Computed values

BaAl2As2 (P2_1/c), mobile electrons
functional: HSE06 + SOC
Seebeck coefficient α for a doping density of 1e+18/cm³ at 900 K: -672 μV/K
Seebeck coefficient α for a doping density of 1e+19/cm³ at 900 K: -475 μV/K
Seebeck coefficient α for a doping density of 1e+20/cm³ at 900 K: -282 μV/K
Seebeck coefficient α for a doping density of 1e+21/cm³ at 900 K: -116 μV/K